DFT results

With DFT-PBEsol, we obtain for ordered Ga$_{0.75}$Al$_{0.25}$N (#6) a conventional cell volume of 89.09 Å³, a number of atoms in the cell of 8 and a volume per atom of 11.14 Å³.

With HSEsol, we obtain for Y$_3$Pd$_2$In$_3$ intermetallic (#189) a volume of the unit cell of 181.7 Å³ and a number of formula units Z of 1.